compound & symmetry & theory & result \\
\hline
LaGe2TaO8 & I-4m2 & PBEsol+U & unit cell volume 302.8 Å³; number of formula units Z 2; volume per atom 12.62 Å³ \\
Ag2Cu7 & Immm & EAM (force field) & cell volume V (18 atoms) 241.2 Å³ \\
potassium gold fluoride (K$_{2}$AuF$_{4}$) & C2/m & DFT-PBE & unit-cell volume 258.9 Å³; number of formula units Z 2 \\
La$_{4}$NAsSb$_{2}$ & P2/m & DFT-HSE06 & conventional cell volume (8 atoms) 233.0 Å³ \\
mercury nickel fluoride (Hg$_{2}$Ni$_{3}$F$_{12}$) & R$\bar{3}$ & r2SCAN+U & unit cell volume (hexagonal axes) 653.3 Å³; number of formula units Z 3 \\
Rb2BrI & P4/mmm & DFT-PBE & cell volume V (4 atoms) 193.0 Å³ \\
bismuth telluride (Bi$_{2}$Te) & P$\bar{3}$m1 & GFN1-xTB (tight binding) & conventional cell volume 378.3 Å³; number of atoms in the cell 12 \\
α-Li$_{3}$N & - & DFT-r2SCAN & volume of the unit cell 44.08 Å³; number of formula units Z 1 \\
scandium gallium aluminum nitride (ScGaAlN$_{3}$) & Imm2 & DFT (LDA) & unit cell volume (12 atoms) 113.9 Å³; volume per atom 9.492 Å³ \\
molybdenum iron silicide (MoFeSi) & P$\bar{6}$2m & DFT-r2SCAN & volume of the conventional unit cell 116.9 Å³; number of formula units Z 3 \\
cubic BSb & - & DFT-PBEsol & cell volume 143.4 Å³; number of formula units Z 4; volume per atom 17.92 Å³ \\
Co$_{2}$RhNi$_{3}$Mg$_{6}$ intermetallic & Immm & PET-MAD-S 1.6 (machine-learned potential) & conventional cell volume (24 atoms) 327.5 Å³ \\
KAs$_{4}$O$_{6}$F & P6mm & r2SCAN+rVV10 & unit cell volume (Z = 1) 210.2 Å³ \\
cesium copper indium bromide (Cs$_{2}$CuInBr$_{6}$) & R$\bar{3}$m & r2SCAN+rVV10 & unit cell volume (hexagonal axes, Z = 6) 1882 Å³ \\
scandium vanadium nitride (ScV$_{3}$N$_{4}$) & Cmmm & PET-OMat-S (machine-learned potential) & volume of the conventional unit cell (16 atoms) 149.7 Å³; volume per atom 9.356 Å³ \\
Mg15Si & P-6m2 & DFT-r2SCAN & unit-cell volume 348.5 Å³; number of atoms in the cell 16; volume per atom 21.78 Å³ \\
Zn$_{4}$TeSe$_{3}$ & P$\bar{4}$3m & r2SCAN+rVV10 & unit-cell volume 190.5 Å³; number of formula units Z 1 \\
copper mercury aluminum telluride (CuHg$_{2}$AlTe$_{4}$) & Pmn2$_{1}$ & DFT-r2SCAN & cell volume 498.7 Å³; number of formula units Z 2 \\
MoPt intermetallic & Pmma & r2SCAN+SOC & conventional cell volume 60.42 Å³; number of formula units Z 2 \\
MgMoN2 & P63/mmc & DFT-r2SCAN & volume of the conventional unit cell 78.56 Å³; number of formula units Z 2 \\
Ga$_{2}$AlNP$_{2}$ & I$\bar{4}$m2 & DFT-PBEsol & unit cell volume 203.4 Å³; number of atoms in the cell 12 \\
Y$_{2}$SSe$_{2}$ & C2/m & DFT-r2SCAN & cell volume 556.1 Å³; number of formula units Z 4 \\
MgPbS2 & P63mc & r2SCAN+rVV10 & unit-cell volume 203.6 Å³; number of formula units Z 2; volume per atom 25.44 Å³ \\
neodymium gallium telluride (NdGaTe$_{2}$) & Pmc2$_{1}$ & r2SCAN+rVV10 & volume of the unit cell (16 atoms) 478.9 Å³; volume per atom 29.93 Å³ \\
molybdenum vanadium carbide (MoVC$_{2}$) & R$\bar{3}$m & optB88-vdW & volume of the unit cell (hexagonal axes, Z = 3) 117.0 Å³ \\
europium copper manganese phosphide (Eu$_{2}$Cu$_{9}$Mn$_{3}$P$_{7}$) & Pm & PBE+U & unit cell volume 305.8 Å³; number of atoms in the cell 21 \\
ordered Hf$_{0.5}$Zr$_{0.5}$O$_{2}$ & Pc & DFT-PBEsol & cell volume (12 atoms) 138.3 Å³; volume per atom 11.52 Å³ \\
CdAsP & I2$_{1}$2$_{1}$2$_{1}$ & DFT-r2SCAN & unit cell volume (12 atoms) 286.5 Å³; volume per atom 23.88 Å³ \\
AuCu3-type ScGa$_{3}$ & - & PET-OMAD-S (machine-learned potential) & volume of the conventional unit cell (4 atoms) 66.19 Å³; volume per atom 16.55 Å³ \\
SiP$_{2}$N$_{4}$S & P2$_{1}$ & r2SCAN+rVV10 & unit cell volume (Z = 4) 409.6 Å³ \\
Zn$_{3}$CdAl$_{4}$As$_{4}$O$_{4}$ & P1 & DFT-r2SCAN & unit cell volume 271.6 Å³; number of formula units Z 1; volume per atom 16.98 Å³ \\
tungsten molybdenum chromium nitride (WMoCrN$_{3}$) & R32 & DFT-PBEsol & volume of the unit cell (hexagonal axes, Z = 6) 338.8 Å³; volume per atom 9.410 Å³ \\